First-principles data

Y7In2Se3 (space group C2/m, #12) was studied in PBEsol, where its volume of the conventional unit cell equals 628.0 Å³ and its number of atoms in the cell equals 24.

Fe3Co2Pt4 (space group C2/m) was studied in r2SCAN, where its volume of the conventional unit cell equals 243.0 Å³ and its number of formula units Z equals 2.